Simulation summary

1. tetragonal Bi<sub>2</sub>EuO<sub>4</sub>Br (P4/mmm, No. 123): r2SCAN phonon contribution to the entropy (T = 50 K) 29.6 J/(mol K), phonon contribution to the entropy (T = 100 K) 80.8 J/(mol K), phonon contribution to the entropy (T = 200 K) 166.4 J/(mol K), phonon contribution to the entropy (T = 298 K) 231.2 J/(mol K), phonon contribution to the entropy (T = 600 K) 360.0 J/(mol K), phonon contribution to the entropy (T = 1000 K) 459.2 J/(mol K)
2. tetragonal TiPtAl<sub>5</sub> intermetallic (P4/mmm, No. 123): PBEsol+DMFT electronic specific-heat coefficient γ 9.856 mJ/(mol K²)
3. tetragonal NbCoNiAl intermetallic (P4<sub>2</sub>/mmc, No. 131): PBEsol+DMFT electronic specific-heat coefficient γ 15.832 mJ/(mol K²)
4. tetragonal scandium nickel arsenide (ScNi<sub>4</sub>As<sub>2</sub>) (P4<sub>2</sub>/mnm, No. 136): PBEsol+DMFT at 600 K with a fixed double counting smaller of the magnetic-ion shares of the valence and conduction band edge states in DMFT, taken as 0 when no gap exists or a wide band sets it 0.00 %, electronic heat capacity coefficient by DMFT 12.25 mJ/(mol K²)
5. cubic Ti<sub>2</sub>NbIn intermetallic (Fm-3m, No. 225): PBEsol+DMFT electronic specific-heat coefficient γ 9.464 mJ/(mol K²)
6. orthorhombic hafnium titanium phosphide (HfTi<sub>2</sub>P<sub>4</sub>) (Immm, No. 71): PBEsol+DMFT electronic specific-heat coefficient γ 9.359 mJ/(mol K²)
7. AlF3 (P4/nmm): r2SCAN phonon contribution to the entropy (T = 50 K) 3.2 J/(mol K), phonon contribution to the entropy (T = 100 K) 14.4 J/(mol K), phonon contribution to the entropy (T = 200 K) 43.2 J/(mol K), phonon contribution to the entropy (T = 298 K) 69.6 J/(mol K), phonon contribution to the entropy (T = 600 K) 128.4 J/(mol K), phonon contribution to the entropy (T = 1000 K) 176.8 J/(mol K) [measured: AlF3 (hexagonal, R-3c): standard entropy = 66.4 J/(mol K) (298 K)]
8. orthorhombic potassium vanadium oxide (KVO<sub>3</sub>) (Pbcm, No. 57): r2SCAN+U, harmonic upper limit over lower limit of the lowest-frequency gap in the r2SCAN+U phonon spectrum (set to 1 without a gap) 1.26, E<sub>ZPE</sub> (r²SCAN+U) 65.8 meV/atom, vibrational contribution to the entropy at T = 298 K from r2SCAN with a Hubbard U correction 126.0 J/(mol K)
9. tetragonal lanthanum manganese palladium arsenide (La<sub>2</sub>MnPd<sub>4</sub>As<sub>3</sub>) (P-4m2, No. 115): r2SCAN formation energy relative to the convex hull 87 meV/atom, cohesive energy 4.56 eV/atom, total density of states (TDOS) at E<sub>F</sub> 0.44 per eV per atom, unrenormalized Sommerfeld coefficient γ<sub>0</sub> 10.3 mJ/(mol K²), crystal density 8.32 g/cm^3
10. monoclinic LaY<sub>3</sub>Co<sub>2</sub> intermetallic (C2/m, No. 12): r2SCAN formation energy relative to the convex hull 62 meV/atom, cohesive energy 4.31 eV/atom, total density of states (TDOS) at E<sub>F</sub> 0.74 per eV per atom, unrenormalized Sommerfeld coefficient γ<sub>0</sub> 10.38 mJ/(mol K²), crystal density 5.47 g/cm^3
11. Ca2Au2Sb (Immm): r2SCAN+rVV10 formation energy relative to the convex hull 87 meV/atom, cohesive energy 3.80 eV/atom, total density of states (TDOS) at E<sub>F</sub> 0.41 per eV per atom, unrenormalized Sommerfeld coefficient γ<sub>0</sub> 4.85 mJ/(mol K²), crystal density 8.14 g/cm^3, ΔH<sub>f</sub> (incl. SOC) -0.829 eV/atom
12. monoclinic Zn<sub>2</sub>InGa<sub>6</sub> intermetallic (C2/m, No. 12): r2SCAN formation energy relative to the convex hull 107 meV/atom, cohesive energy 2.38 eV/atom, total density of states (TDOS) at E<sub>F</sub> 0.36 per eV per atom, unrenormalized Sommerfeld coefficient γ<sub>0</sub> 7.56 mJ/(mol K²), crystal density 6.48 g/cm^3
13. trigonal scandium titanium nitride (Sc<sub>2</sub>Ti<sub>3</sub>N<sub>4</sub>) (P-3m1, No. 164): PBEsol+DMFT electronic specific-heat coefficient γ 14.193 mJ/(mol K²)
14. tetragonal zirconium iron silicide (Zr<sub>6</sub>Fe<sub>16</sub>Si<sub>7</sub>) (I4/mmm, No. 139): r2SCAN, quasi-harmonic to first order, at constant pressure, with the electrons' part, if any r2SCAN isobaric heat capacity at 300 K 682 J/(mol K)
15. NbWZr2S8 (P3m1), at 1 GPa: PBEsol+DMFT electronic specific-heat coefficient γ 7.91 mJ/(mol K²)
16. Zr6RhSe2 (P-62m): r2SCAN formation energy relative to the convex hull 43 meV/atom, cohesive energy 5.83 eV/atom, total density of states (TDOS) at E<sub>F</sub> 0.55 per eV per atom, unrenormalized Sommerfeld coefficient γ<sub>0</sub> 11.61 mJ/(mol K²), crystal density 7.47 g/cm^3
17. orthorhombic cobalt palladium boride (CoPdB<sub>2</sub>) (Pmc2<sub>1</sub>, No. 26), superlattice with 1/1 periodicity: PBEsol+DMFT electronic specific-heat coefficient γ 6.796 mJ/(mol K²)
18. hexagonal palladium germanide (Pd<sub>2</sub>Ge<sub>3</sub>) (P6<sub>3</sub>/mmc, No. 194): PBEsol+DMFT electronic specific-heat coefficient γ 3.955 mJ/(mol K²)
19. tetragonal CrMnNi<sub>2</sub> intermetallic (I-4m2, No. 119): r2SCAN formation energy relative to the convex hull 105 meV/atom, cohesive energy 4.07 eV/atom, total density of states (TDOS) at E<sub>F</sub> 1.06 per eV per atom, unrenormalized Sommerfeld coefficient γ<sub>0</sub> 9.96 mJ/(mol K²), crystal density 7.82 g/cm^3
20. monoclinic lithium copper cobalt oxide (Li<sub>3</sub>Cu<sub>4</sub>CoO<sub>8</sub>) (C2/m, No. 12): r2SCAN+U formation energy relative to the convex hull 50 meV/atom, total density of states (TDOS) at E<sub>F</sub> 0.26 per eV per atom, unrenormalized Sommerfeld coefficient γ<sub>0</sub> 9.6 mJ/(mol K²), crystal density 5.37 g/cm^3
21. orthorhombic IrNi<sub>5</sub> intermetallic (Amm2, No. 38): PBEsol+DMFT electronic specific-heat coefficient γ 61.38 mJ/(mol K²)
22. VP2 (C2/m): PET-OMAD-S (machine-learned potential) lowest zone-center optical phonon frequency (negative if imaginary) 225.3 1/cm, average linear CTE at 300 K 6.969 10⁻⁶/K, macroscopic Grüneisen parameter at 300 K 1.251, C<sub>P</sub>(T = 300 K) 62.91 J/(mol K), S(298.15 K) 56.58 J/(mol K)
23. MgZr5Zn4 (P4/mmm): r2SCAN formation energy relative to the convex hull 29 meV/atom, cohesive energy 3.84 eV/atom, total density of states (TDOS) at E<sub>F</sub> 0.24 per eV per atom, unrenormalized Sommerfeld coefficient γ<sub>0</sub> 5.7 mJ/(mol K²), crystal density 6.48 g/cm^3
24. orthorhombic ordered Ba<sub>0.25</sub>Sr<sub>0.75</sub>S (Cmmm, No. 65): r2SCAN+rVV10 C<sub>v</sub>(50 K) 15.4 J/(mol K), C<sub>v</sub>(100 K) 33.4 J/(mol K), C<sub>v</sub>(200 K) 44.6 J/(mol K), C<sub>v</sub>(298 K) 47.4 J/(mol K), C<sub>v</sub>(600 K) 49.2 J/(mol K), C<sub>v</sub>(1000 K) 49.6 J/(mol K)